Calculated properties

- Fr₂TlTaO₄ (space group No. 44): r2SCAN+rVV10 shifted to the HSE06 gap direct absorption onset at α = 1 μm⁻¹ 5.05 eV, computed absorption onset relative to the band gap 0.40 eV, direct absorption onset at α = 10 μm⁻¹ 5.07 eV, linear absorption coefficient (direct transitions, 589 nm) 0.00 per μm, ideal solar cell efficiency for a 0.5 μm thick absorber with direct absorption only 0.0 %
- CsSeCN (space group Pnma): r2SCAN+rVV10 shifted to the HSE06 gap direct absorption onset at α = 1 μm⁻¹ 4.94 eV, computed absorption onset relative to the band gap 0.01 eV, direct absorption onset at α = 10 μm⁻¹ 4.99 eV, linear absorption coefficient (direct transitions, 589 nm) 0.00 per μm, ideal solar cell efficiency for a 0.5 μm thick absorber with direct absorption only 0.0 %
- NaTl₂InCl₆ (space group No. 87): r2SCAN+rVV10 shifted to the HSE06 gap direct absorption onset at α = 1 μm⁻¹ 4.96 eV, computed absorption onset relative to the band gap 0.47 eV, direct absorption onset at α = 10 μm⁻¹ 5.53 eV, linear absorption coefficient (direct transitions, 589 nm) 0.00 per μm, ideal solar cell efficiency for a 0.5 μm thick absorber with direct absorption only 0.0 %
- Na₂AgSbCl₆ (space group No. 146): r2SCAN+rVV10 shifted to the HSE06 gap direct absorption onset at α = 1 μm⁻¹ 3.88 eV, computed absorption onset relative to the band gap 0.50 eV, direct absorption onset at α = 10 μm⁻¹ 3.90 eV, linear absorption coefficient (direct transitions, 589 nm) 0.00 per μm, ideal solar cell efficiency for a 0.5 μm thick absorber with direct absorption only 0.1 %
- C₁₄H₁₂CdN₆O₂S₂ (space group No. 14): r2SCAN+rVV10 shifted to the HSE06 gap direct absorption onset at α = 1 μm⁻¹ 3.51 eV, computed absorption onset relative to the band gap 0.10 eV, direct absorption onset at α = 10 μm⁻¹ 4.90 eV, linear absorption coefficient (direct transitions, 589 nm) 0.00 per μm, ideal solar cell efficiency for a 0.5 μm thick absorber with direct absorption only 1.2 %
- Pb₂CdO₂Cl₂ (space group No. 12): r2SCAN+rVV10 shifted to the HSE06 gap direct absorption onset at α = 1 μm⁻¹ 3.51 eV, computed absorption onset relative to the band gap 0.17 eV, direct absorption onset at α = 10 μm⁻¹ 4.52 eV, linear absorption coefficient (direct transitions, 589 nm) 0.00 per μm, ideal solar cell efficiency for a 0.5 μm thick absorber with direct absorption only 1.1 %
- CaAg₆Cl₈ (space group No. 147): r2SCAN+rVV10 shifted to the HSE06 gap direct absorption onset at α = 1 μm⁻¹ 3.54 eV, computed absorption onset relative to the band gap 0.33 eV, direct absorption onset at α = 10 μm⁻¹ 4.97 eV, linear absorption coefficient (direct transitions, 589 nm) 0.00 per μm, ideal solar cell efficiency for a 0.5 μm thick absorber with direct absorption only 1.0 %
- Tl₂MnBr₃Cl (space group No. 71): r2SCAN+U+rVV10 shifted to the HSE06 gap direct absorption onset at α = 1 μm⁻¹ 4.35 eV, computed absorption onset relative to the band gap 0.25 eV, direct absorption onset at α = 10 μm⁻¹ 4.75 eV, linear absorption coefficient (direct transitions, 589 nm) 0.00 per μm, ideal solar cell efficiency for a 0.5 μm thick absorber with direct absorption only 0.0 %
- C₁₆H₃₀NiO₆ (space group No. 2): r2SCAN+rVV10 shifted to the HSE06 gap direct absorption onset at α = 1 μm⁻¹ 4.06 eV, computed absorption onset relative to the band gap 0.10 eV, direct absorption onset at α = 10 μm⁻¹ 4.57 eV, linear absorption coefficient (direct transitions, 589 nm) 0.00 per μm, ideal solar cell efficiency for a 0.5 μm thick absorber with direct absorption only 0.0 %
- CsVOF₄ (space group No. 62): r2SCAN shifted to the HSE06 gap direct absorption onset at α = 1 μm⁻¹ 5.51 eV, computed absorption onset relative to the band gap 0.00 eV, direct absorption onset at α = 10 μm⁻¹ 6.30 eV, linear absorption coefficient (direct transitions, 589 nm) 0.00 per μm, ideal solar cell efficiency for a 0.5 μm thick absorber with direct absorption only 0.0 %
- K₃GdI₆ (space group No. 5): r2SCAN+rVV10 shifted to the HSE06 gap direct absorption onset at α = 1 μm⁻¹ 4.44 eV, computed absorption onset relative to the band gap 0.19 eV, direct absorption onset at α = 10 μm⁻¹ 5.45 eV, linear absorption coefficient (direct transitions, 589 nm) 0.00 per μm, ideal solar cell efficiency for a 0.5 μm thick absorber with direct absorption only 0.0 %
- Ba₂CeCo₂O₆ (space group No. 12): r2SCAN+U shifted to the HSE06 gap direct absorption onset at α = 1 μm⁻¹ 2.91 eV, computed absorption onset relative to the band gap 0.14 eV, direct absorption onset at α = 10 μm⁻¹ 3.15 eV, linear absorption coefficient (direct transitions, 589 nm) 0.00 per μm, ideal solar cell efficiency for a 0.5 μm thick absorber with direct absorption only 5.2 %